Boltzmann equation in r²SCAN, with Gd's mass set to 88.9 gives Gd$_3$O$_7$Sb [Cmcm] (temperature: 300, mass of: Gd, mass: 88.9) a r²SCAN BTE mode-averaged phonon linewidth normalized by frequency at 300 K with mass substitution on one element of 7.70 %, a relative coherence contribution to the lattice thermal conductivity at 300 K (BTE, r2SCAN, one element's mass changed) of 24.00 %, a four-phonon contribution to the total scattering rate of heat-carrying phonons at 300 K with one element's mass modified (BTE, r2SCAN) of 21.0 % and a mean free path above which phonons carry half of the heat at 300 K (Boltzmann transport equation, r²SCAN, altered mass for one element) of 16.8 nm.